Simulation summary

Na2NpVO6 (C2/m, No. 12); r²SCAN; cell volume V (20 atoms): 240.4 Å³
Ag2AlGaS4 (I-4, No. 82); SevenNet-l3i5 (machine-learned potential); cell volume V: 351.2 Å³; number of formula units Z: 2; volume per atom: 21.95 Å³
ordered MoSe0.75Te1.25 (Pm, No. 6); r²SCAN+D3(BJ); cell volume V: 286.0 Å³; number of atoms in the cell: 12
Y2GeSi2 (Immm, No. 71); LDA; cell volume V: 195.1 Å³; number of formula units Z: 2
In5GaP3Sb3 (P3m1); SCAN+rVV10; cell volume V: 345.7 Å³; number of formula units Z: 1
Ga2Al6N4SbAs3 (Cm, No. 8); PET-OMat-S (machine-learned potential); cell volume V: 557.2 Å³; number of formula units Z: 2
Na3Li3NiO4 (P6_3mc, No. 186); PBE+U; cell volume V: 262.0 Å³; number of atoms in the cell: 22
Ba3ScSb3 (P2_1/c, No. 14); r²SCAN+rVV10; cell volume V (28 atoms): 1137 Å³